Simulation summary

Formula  Symmetry  Method  Result
SnGe2SiSe8  P2  r²SCAN  unit cell volume 346.5 Å³; number of formula units Z 1
monoclinic Zr$_{3}$CN$_{2}$  C2/m, no. 12  PBEsol  unit-cell volume (12 atoms) 144.7 Å³
TaPt6Ge  P4/mmm  HSE06  unit cell volume 122.9 Å³; number of formula units Z 1
rhombohedral CoSnF$_{6}$  R-3, no. 148  r²SCAN  volume of the conventional unit cell (hexagonal axes) 320.0 Å³; number of formula units Z 3